DFT results

Within r2SCAN+U+rVV10, Cs2PbCoBr6 in C2/m is found to have a DOS-weighted average of E − E_VBM over occupied Co 3d states of -3.67 eV, a per-atom electron population of the occupied Br(4p) states of 5.6 and a DOS-weighted average of E − E_VBM over occupied Br 4p states of -1.72 eV.
RbEr₂Cu₃S₅ in Cmcm was studied in r2SCAN, where its DOS-weighted average of E − E_VBM over occupied S 3p states equals -3.45 eV.